Calculated properties

r2SCAN+rVV10 gives cubic dirubidium telluride a modulus of rigidity of 5 GPa and a Young's modulus of 14 GPa.
r2SCAN gives stillwellite-type barium borophosphate a modulus of rigidity of 46.7 GPa, a Young's modulus of 119 GPa, a Poisson's ratio ν of 0.28, a mass density of 4.18 g/cm3, a K of 87.9 GPa and a universal anisotropy factor AU of 0.64.
r2SCAN predicts that orthorhombic GaPd6Fe2 in Fmmm has a modulus of rigidity of 42.9 GPa, a Young's modulus of 119 GPa, a Poisson's ratio ν of 0.38, a mass density of 10.5 g/cm3, a K of 170 GPa and a universal anisotropy factor AU of 4.4.
r2SCAN+U predicts that monoclinic FeZnCa2Si4O12 in C2 has a modulus of rigidity of 48.5 GPa, a Young's modulus of 128 GPa, a Poisson's ratio ν of 0.32, a mass density of 3.75 g/cm3, a K of 112 GPa and a universal anisotropy factor AU of 1.8.
r2SCAN gives monoclinic CuHf2As in P2_1/m a modulus of rigidity of 88.1 GPa, a Young's modulus of 222 GPa, a Poisson's ratio ν of 0.26, a mass density of 11.8 g/cm3, a K of 153 GPa and a universal anisotropy factor AU of 0.40.
r2SCAN predicts that tetragonal GaZn2SrGe in I4mm has a modulus of rigidity of 47.0 GPa, a Young's modulus of 113 GPa, a Poisson's ratio ν of 0.20, a mass density of 5.98 g/cm3, a K of 63.1 GPa and a universal anisotropy factor AU of 0.10.
r2SCAN+rVV10 gives monoclinic Cu2CeBa2Te5 in C2/m a modulus of rigidity of 19.5 GPa, a Young's modulus of 50.2 GPa, a Poisson's ratio ν of 0.29, a mass density of 6.26 g/cm3, a K of 39.3 GPa and a universal anisotropy factor AU of 0.78.
r2SCAN gives triclinic Al4CuNa3O8 in P1 a modulus of rigidity of 46 GPa and a Young's modulus of 120 GPa.